Computed values

According to DFT-HSE06, BaAg2F8 (I-4) has a calculated band gap of 3.95 eV.
According to DFT-r2SCAN, La4Sn2As (I-42d, tetragonal) has an ωp of 1.58 eV, a root mean square (RMS) electron velocity on the Fermi surface of 1.99 ×10⁵ m/s, a λ × ρ0 of 43.2 ×10⁻¹⁶ Ω m², a min. plasma freq. of 1.15 eV, a highest plasma frequency ωp in any direction of 1.76 eV and a ρ0λ along the best axis of 35.8 ×10⁻¹⁶ Ω m².
According to DFT-r2SCAN, YRu2P2 (I4/mmm) has an unscreened free-electron (Drude) plasma energy of 4.33 eV, a minimum unscreened plasma energy over polarizations of 3.71 eV, a lowest volume plasmon energy Ep of 20.58 eV, a solar absorptance αs (opaque) of 49 %, a daylight transmittance of a 10 nm film of 31 % and a bandwidth of hyperbolic dispersion of 0.00 eV.
At the r2SCAN with spin–orbit coupling level, holes in beta-K2SO4 (remark: The holes are so heavy that they may hop rather than move in bands, which the calculation assumes) shows a maximum S²σ/τ at 300 K of 7.8 ×10¹⁰ W/(m K² s), a maximum S²σ/τ at 600 K of 9.9 ×10¹⁰ W/(m K² s) and a maximum S²σ/τ at 900 K of 8.9 ×10¹⁰ W/(m K² s).